DFT results

Mo₂Zr (Fd3̄m, no. 227), at the lattice parameters of ZrCo₂ by PBEsol -> calculated E_g 0.00 eV; vs experiment: unstrained Mo2Zr (Laves, Fd-3m): band gap = 0 eV (a metal, no gap)
Pd₃Ca (Pm3̄m, no. 221) by r2SCAN -> CIE 1976 lightness 76, a* value -4, CIELAB yellow-blue coordinate b* 5, chroma C* 6
NaCl-type BaO, (100) facet by r2SCAN -> r²SCAN adsorption energy E_ads of molecularly adsorbed H₂ -0.09 eV
Pd2Au8InSn (P-1), -2.25% biaxial strain in the (001) plane by vdW-DF2 -> electronic density of states near the Fermi level (within about 0.4 eV) 0.324 states/eV per atom